Computed values

## RbGeBi (P63mc)
LDA results
volume of the conventional unit cell: 202.3 Å³
number of atoms in the cell: 6
volume per atom: 33.72 Å³

## α-quartz SiO2
GGA-PBEsol results
volume of the conventional unit cell: 116.1 Å³
number of formula units Z: 3

## monoclinic NiCoP2O7 (C2)
r²SCAN+U results
volume of the conventional unit cell: 235.2 Å³
number of formula units Z: 2

## orthorhombic Zn9In3Ga2 (Immm)
r²SCAN results
volume of the conventional unit cell: 496.7 Å³
number of atoms in the cell: 28